Q: What does DFT-HSE06 give for YNb₃O₆ (space group P6̄2m)?
A: The unit-cell volume is 126.2 Å³ and the number of atoms in the cell is 10.

Q: What does MACE-MPA-0 (machine-learned potential) give for Cd₃Zn₂Se₃Te₂ (space group R3m)?
A: The unit-cell volume (hexagonal axes) is 717.7 Å³, the number of formula units Z is 3 and the volume per atom is 23.92 Å³.

Q: What does GAM give for Heusler TiCu₂Al?
A: The unit cell volume is 222.8 Å³, the number of atoms in the cell is 16 and the volume per atom is 13.93 Å³.

Task: estimate the DFT-HSE06 result for Co4HfGa3 (space group Im-3m) (remark: doubtful).
Answer: conventional cell volume (Z = 2) 222.4 Å³

Task: estimate the MACE-MPA-0 (machine-learned potential) result for Pb₂TiHfO₆ (space group I4mm).
Answer: unit cell volume 275.0 Å³, number of formula units Z 2 and volume per atom 13.75 Å³

Task: estimate the r²SCAN+SOC result for ZrNbMo2Cr4C4 (space group I4mm).
Answer: unit cell volume 276.1 Å³, number of atoms in the cell 24 and volume per atom 11.50 Å³

Q: What does r²SCAN+U give for Sr₂La₂Mn₄O₁₁ (space group I4/mmm)?
A: The cell volume V (38 atoms) is 470.8 Å³.

Q: What does optB88-vdW give for ScAu2Zn (space group Fm-3m)?
A: The unit-cell volume (Z = 4) is 284.3 Å³.